Crystal & Space group & Functional & Remark & Result \\
\hline
RuTaN2 & Pmm2, #25 & optPBE-vdW & - & conventional cell volume 45.02 Å³; number of atoms in the cell 4 \\
thortveitite-type manganese pyrophosphate & - & r2SCAN+U+rVV10 & - & unit cell volume 251.0 Å³; number of formula units Z 2; volume per atom 11.41 Å³ \\
Cd3F2Br3Cl & Fmm2, #42 & PBEsol+D3(BJ) & doubtful: it relaxed to a cell whose proportions differ from the given one's by over 8% & cell volume V (Z = 4) 985.3 Å³; volume per atom 27.37 Å³ \\
Cr2VC2 & Cmc21, #36 & PBEsol & - & unit cell volume (20 atoms) 179.8 Å³ \\
AlGa4N4As & I-4m2, #119 & r2SCAN+SOC & - & unit cell volume 259.9 Å³; number of formula units Z 2 \\
Zn7CdS4Se4 & P3m1, #156 & Stillinger-Weber (force field) & - & conventional cell volume 350.3 Å³; number of formula units Z 1 \\
Al3In2As4Sb & R3m, #160 & PBEsol & - & cell volume V (hexagonal axes, 30 atoms) 784.4 Å³; volume per atom 26.15 Å³ \\
InNi2 & Fd-3m, #227 & r2SCAN & - & volume of the unit cell (24 atoms) 325.6 Å³; volume per atom 13.56 Å³ \\
HfSnS4 & P-3m1 & PBE+D3(BJ) & - & unit cell volume (6 atoms) 132.8 Å³ \\
MoNb2Si2 & P4/mbm, #127 & r2SCAN & - & conventional cell volume 153.2 Å³; number of atoms in the cell 10 \\
ZnCdSiO4 & Pnma, #62 & r2SCAN & - & volume of the conventional unit cell (28 atoms) 334.0 Å³ \\
MoBaS3 & Pnma, #62 & r2SCAN & - & cell volume (Z = 12) 1352 Å³; volume per atom 22.54 Å³ \\
orthorhombic potassium thiocyanate & - & r2SCAN+rVV10 & - & unit cell volume (Z = 4) 322.9 Å³; volume per atom 20.18 Å³ \\
PbMg2O4 & C2/m, #12 & MACE-MPA-0+D3(BJ) (machine-learned potential) & - & unit cell volume (14 atoms) 170.5 Å³; volume per atom 12.18 Å³ \\
VSe2 & P-3m1 & PBE+D3(BJ) & not the ground state & unit-cell volume 56.39 Å³; number of atoms in the cell 3 \\
Al3NiCuIr & P4mm, #99 & PBEsol & - & volume of the conventional unit cell (6 atoms) 76.05 Å³; volume per atom 12.67 Å³ \\